crystal	space group	case	method	remark	result
a-Al₀.₅₆Zr₀.₂₆Hf₀.₁₈OxNy (N/(N+O) = 0.5)	-	-	r2SCAN+rVV10	a learned potential made the glass	isochoric specific heat capacity from harmonic phonons at 500 K 0.555 kJ/(kg K); isochoric specific heat capacity from harmonic phonons at 600 K 0.580 kJ/(kg K)
Ir3Ru	P4/mmm	-	LDA	-	calculated band gap E_g 0.00 eV
Fd-3m Si(100) on top of Cmc2₁ SrBi₂Ta₂O₉(100)	-	-	r2SCAN+rVV10	-	work of separation 2.93 J m-2; minimum atom–atom distance between film and substrate 1.63 Å; interface dipole -1.42 eV
Zr₈Sn₄CN₃	P-3m1	-	r²SCAN	-	calculated band gap E_g 0.00 eV
Y₂Pd₃ZnSn₄	P-4m2	-	r²SCAN	-	average volume per atom 21.5 Å^3/atom
CsNd₂Ag₃Te₅	Cmcm	-	r2SCAN+rVV10	4f levels left out	convex hull distance ΔE_hull 0.0 meV per atom; mass density 6.55 g/cm³; heat of formation with spin-orbit effects included -1.061 eV/atom
Ag₃SbS₄	Pmn2₁	-	r2SCAN + spin-orbit coupling	The undoped crystal's own electrons and holes change the coefficient by 10 μV/K or more up to 10¹⁸ per cm³ at 600 K and up to 10¹⁹ at 900 K, and the second set's often at heavier doping and lower temperature too. Those values, of which some even have their sign reversed, hang on the gap, and on giving electrons and holes the same relaxation time. r2SCAN usually makes a gap too narrow. HSE06 gives these bands a gap of 1.20 eV	intrinsic conductivity normalised by the relaxation time τ at room temperature 7.2e-05 ×10¹⁸ per Ω m s; intrinsic conductivity normalised by the relaxation time τ at 600 K 0.031 ×10¹⁸ per Ω m s; intrinsic conductivity normalised by the relaxation time τ at 900 K 0.29 ×10¹⁸ per Ω m s
La₆TcO₁₂	R-3	-	r²SCAN	-	average volume per atom 16.0 Å^3/atom
La₃Cu₃Ga	Cmcm	-	r²SCAN	-	average volume per atom 22.7 Å^3/atom
Ti₄AlC₂Se	P-6m2	-	AM05	-	near-Fermi-level density of states (DOS, window half-width ≈ 0.2 eV) 0.267 states/eV per atom
Ti₃Ir₂Au₃	P-62m	-	r²SCAN	-	modulus of elasticity in shear 73.0 GPa; Young's modulus (Y) 194 GPa; Poisson's ratio ν 0.33; mass density 14.2 g/cm³; bulk modulus of elasticity 186 GPa; universal anisotropy index A^U 0.08
FeGa₂Cl₈	C2/c	-	r2SCAN+U+rVV10	-	electron effective mass 29.00 m₀
InNpBr4	C2/c	-	r2SCAN+U	-	E_form -1.53 eV/atom
Mg₃Ag₂Bi	P4/mmm	-	r²SCAN	-	orbital-resolved DOS at E_F for Ag 4d (eV⁻¹ per Ag atom) 0.022; orbital-resolved DOS at E_F for Bi 6s (eV⁻¹ per Bi atom) 0.022; orbital-resolved DOS at E_F for Bi 6p (eV⁻¹ per Bi atom) 0.40
BaGa4O7	Pmn21	electrons	r2SCAN + spin-orbit coupling	-	thermoelectric power (TEP) at 900 K with doping of 1e+18 per cubic centimetre -506 uV/K; thermoelectric power (TEP) at 900 K with doping of 1e+19 per cubic centimetre -310 uV/K; thermoelectric power (TEP) at 900 K with doping of 1e+20 per cubic centimetre -134 uV/K
CdSnF₆	R-3	hole carriers	r2SCAN + spin-orbit coupling	-	maximum S²σ/τ at room temperature 35 ×10¹⁰ W/(m K² s); maximum S²σ/τ at 600 K 36 ×10¹⁰ W/(m K² s); maximum S²σ/τ at 900 K 32 ×10¹⁰ W/(m K² s)